compound & space group & system & theory & n at 589 nm (for ħω < direct E$_{g}$) & double refraction at 589 nm (if that is longer than the direct-gap wavelength) \\
\hline
cristobalite-like boron orthophosphate & - & gap: HSE06, wavelength: 589, thickness: 500 & r2SCAN with independent particles and HSE06's gap, at 589 nm & 1.58 & 0.013 \\
Ba7O2H7Cl3 & R3m & gap: HSE06, wavelength: 589, thickness: 500 & r2SCAN+rVV10 with independent particles and HSE06's gap, at 589 nm & 1.96 & 0.041 \\